DFT results

| Formula | Space group | Method | Calculated lowest direct energy gap at the G0W0 level including spin–orbit interaction [eV] | Calculated G0W0+SOC direct–fundamental gap difference [eV] |
|---|---|---|---|---|
| KMgAs | P4/nmm | G0W0 from r²SCAN (with r²SCAN's spin-orbit coupling added) | 2.38 | 0.04 |